Computed values

Sn₃Si₆C (space group Imm2), +2% (001) biaxial strain / PET-OMat-S (machine-learned potential) (remark: without LO-TO splitting) / maximum zone-center phonon frequency (no LO-TO splitting): 453 cm-1
lithium beryllium nitride Li₄BeN₂ (space group R3̄m) / r²SCAN / compression modulus: 73 GPa